Calculated properties

At the r²SCAN level, orthorhombic BaAg2GaS4 [#23] shows a states at the Fermi level of 0.43 per eV per atom. According to r²SCAN, rhombohedral Ta3Mo4 [#166] has a states at the Fermi level of 0.44 per eV per atom. According to r²SCAN, monoclinic CoV2S4 [#12] has a states at the Fermi level of 0.058 per eV per atom. According to r²SCAN, tetragonal RhZn2Al [#139] has a states at the Fermi level of 0.22 per eV per atom. According to r²SCAN, BaRhIn5 [P4/mmm] has a states at the Fermi level of 0.32 per eV per atom. At the r²SCAN level, BaRhO3 [P63/mmc] shows a states at the Fermi level of 0.47 per eV per atom. According to r²SCAN, Hf6Co5 [Immm] has a states at the Fermi level of 0.50 per eV per atom. At the r²SCAN+rVV10 level, monoclinic TlAuSnTe2 [#13] shows a states at the Fermi level of 0.073 per eV per atom.